Computed values

Compound; Space group; Theory; Remark; Result
B11 TiAu; -; DFT (r2SCAN); -; unit cell volume (Z = 2) 67.43 Å³
Mn₉Au₃₁; P4/m; DFT (r2SCAN); -; unit cell volume (Z = 1) 680.4 Å³
Pd19Ga2Te30Br6; P-1; r2SCAN+rVV10; -; unit cell volume (57 atoms) 1469 Å³
Zr₂AuAg; Pmmm; PET-OMat-S (machine-learned potential); doubtful: it relaxed to a cell whose proportions differ from the given one's by over 8%; unit cell volume (Z = 1) 79.67 Å³
β1-Ni₃Si; -; MS2; -; "unit cell volume 41.13 Å³; number of atoms in the cell 4"
WVC₂; P3̄m1; DFT (r2SCAN); -; "unit cell volume 39.78 Å³; number of formula units Z 1"
Be₄B; P4/nmm; optB88-vdW; -; "unit cell volume 78.10 Å³; number of formula units Z 2"
zincblende SiGe; -; GFN1-xTB (tight binding); -; "unit cell volume 185.1 Å³; number of formula units Z 4"
CsNa₅H₄F₂; Cmmm; SevenNet-l3i5 (machine-learned potential); -; "unit cell volume 425.3 Å³; number of formula units Z 2"
ScZrRuCo; F4̄3m; PET-OMat-S (machine-learned potential); -; "unit cell volume 262.9 Å³; number of formula units Z 4; volume per atom 16.43 Å³"
GdLuMn₂I; P6₃mc; r2SCAN+rVV10; -; "unit cell volume (Z = 2) 238.8 Å³; volume per atom 23.88 Å³"
Nb₈Mn₃Fe₅; Pm3̄m; DFT (PBEsol); -; "unit cell volume 222.3 Å³; number of atoms in the cell 16; volume per atom 13.89 Å³"
CsHg₂ScCl₆; C2/m; r2SCAN+rVV10; -; "unit cell volume 536.8 Å³; number of formula units Z 2"
Cu₂ZnSiO₄; C2/m; MACE-MPA-0 (machine-learned potential); -; "unit cell volume 174.1 Å³; number of formula units Z 2"
MgSc₂Rh; P4/mmm; DFT (r2SCAN); -; unit cell volume (Z = 1) 80.27 Å³
CsTaWO₆; R3m; DFT (r2SCAN); -; "unit cell volume (hexagonal axes) 392.0 Å³; number of atoms in the cell 27"